DFT results

TaAsSe (P4/nmm) by DFT-PBEsol → volume of the conventional unit cell (6 atoms) 108.3 Å³
NiAuBi₃ (P2₁/m, #11) by optB86b-vdW → conventional cell volume 246.5 Å³, number of formula units Z 2
ThSe2 (P-3m1) by r2SCAN+rVV10 → volume of the unit cell 99.84 Å³, number of formula units Z 1
thorium monosilicide (Fm3̄m, #225) by r2SCAN+rVV10 → unit cell volume 219.7 Å³, number of atoms in the cell 8
VTiSi (F4̄3m, #216) by DFT (r2SCAN) (remark: doubtful) → cell volume (Z = 4) 218.5 Å³, volume per atom 18.21 Å³
Pd₄PtAg₃ (C2/m, #12) by DFT (r2SCAN) → volume of the conventional unit cell 251.8 Å³, number of atoms in the cell 16
Zr₃Au₂In (P4/mmm, #123) by DFT-PBEsol → volume of the unit cell 118.2 Å³, number of formula units Z 1, volume per atom 19.71 Å³
BaInAlGe₂ (P3m1, #156) by rMS-RPBEl → cell volume 135.4 Å³, number of formula units Z 1, volume per atom 27.08 Å³
RaSrSTe (R3m, #160) by DFT-PBEsol → unit cell volume (hexagonal axes, Z = 3) 423.0 Å³
3R-tantalum(IV) sulfide by optB88-vdW → unit cell volume (hexagonal axes, 9 atoms) 177.7 Å³
Li₂AuBi (F4̄3m, #216) by DFT (r2SCAN) → volume of the conventional unit cell (16 atoms) 306.6 Å³
Ni₉N (Cmmm, #65) by DFT (r2SCAN) → unit cell volume 910.4 Å³, number of formula units Z 8